cubic BaZrO3 / BSE on r²SCAN / linear dichroism of the O K edge 0.00 Mb / depth of the O K edge's first peak under the conduction band by the Bethe-Salpeter equation 0.0 eV
SnGe2O4 [P42/mbc] / r²SCAN / highest polar longitudinal frequency 628 cm-1
Sc2ZnIn [Fm-3m] / r²SCAN / elastic constant (C11) 96.2 GPa / elastic constant (C12) 67.6 GPa / elastic constant (C44) 70.7 GPa
Ge/GaAs0.8125Sb0.1875 on Ge(110) / HSE06 + SOC (remark: this method failed a lab check: barrier for electrons) / electron barrier from the first layer into the second 0.059 eV
Hg4Te3S [P-4m2] / r²SCAN+rVV10 / formation energy -0.15 eV/atom
C12H13NO5 [P-1] / r²SCAN+rVV10 / distance to the next valence band 0.16 eV
SrSeF6 [Fm-3m] / r²SCAN / energy above hull 116 meV/atom / cohesive energy 3.80 eV/atom / density 2.83 g/cm³
Pd6NiCu [P4/mmm], Ni(Pd)^× (next to 2 Cu, 2 Ni and 8 Pd), 32-atom supercell / r²SCAN (remark: doubtful: the cells may be in different spin or electronic states, so their differences needn't come from the stated change) / density of states within about 0.4 eV of the Fermi level 0.942 states/eV per atom / spin polarisation near the Fermi level -35.55 % / net spin moment of the cell 11.28 μB / largest spin moment on one atom 1.183 μB
Y3BiO6 [Cmc21] / r²SCAN + SOC / undoped conductivity over relaxation time (a, 900 K) 8.3e-05 ×10¹⁸ per Ω m s / undoped conductivity over relaxation time (b, 900 K) 7.2e-05 ×10¹⁸ per Ω m s / undoped conductivity over relaxation time (c, 900 K) 8.2e-05 ×10¹⁸ per Ω m s
NaLa2TaS4O2 [P1] / DD-r²SCANH / calculated smallest direct gap 2.905 eV
Ni4PtZn3 [Pmma] / r²SCAN / states at the Fermi level 0.70 per eV per atom
Zr2Si (211) (I4/mcm)/KNdTe2 (10-14) (R-3m) stack / r²SCAN+rVV10 (remark: this method failed a lab check: work of separation) / work of separation 1.21 J/m²